Q: What does HSE06 give for TlMgMnCl5 (space group C2/c, monoclinic)?
A: The computed least direct gap is 5.27 eV and the computed band gap with spin-orbit coupling is 4.97 eV.

Q: What does HSE06 give for CsAgF3 (space group I4/mcm, tetragonal)?
A: The computed least direct gap is 1.99 eV.

Task: estimate the HSE06 result for ordered InBr0.5Cl0.5 (space group Amm2, orthorhombic).
Answer: computed least direct gap 1.69 eV and computed band gap with spin-orbit coupling 1.23 eV

Task: estimate the HSE06 result for half-Heusler ScPtSb (space group F-43m, cubic).
Answer: computed least direct gap 1.30 eV and computed band gap with spin-orbit coupling 0.78 eV

Task: estimate the r²SCAN result for calcite-type ScBO3 (space group R-3c).
Answer: computed least direct gap 4.81 eV

Task: estimate the HSE06 result for Rb2SrMnF6 (space group Fm-3m, cubic).
Answer: computed least direct gap 4.86 eV

Task: estimate the r2SCANh result for Tl3TaO4 (space group P6_3/m, hexagonal).
Answer: computed least direct gap 2.84 eV, computed band gap with spin-orbit coupling 2.68 eV, density 7.24 g/cm³ and energy above competing phases 4 meV/atom

Q: What does HSE06 give for Ba4Mn3ScO12 (space group R-3m, rhombohedral)?
A: The computed least direct gap is 0.39 eV.

Task: estimate the HSE06 result for C2H14N2Nd2O16S4 (space group P2_1/c, monoclinic) (remark: 4f levels left out).
Answer: computed least direct gap 6.45 eV

Q: What does HSE06 give for Cs2ZnZrSe4 (space group Fddd)?
A: The computed least direct gap is 3.45 eV and the computed band gap with spin-orbit coupling is 3.44 eV.

Q: What does HSE06 give for C18H10F2N2O (space group P-1, triclinic)?
A: The computed least direct gap is 3.78 eV and the computed band gap with spin-orbit coupling is 3.78 eV.

Q: What does HSE06 give for Lu2Pd3S6 (space group Im-3m, cubic)?
A: The computed least direct gap is 2.54 eV.